Calculated properties

Calculations on RbPuVF6 [Imma] with r2SCAN+U yield an energy above the convex hull of 90 meV per atom and a ρ of 5.46 g/cm3.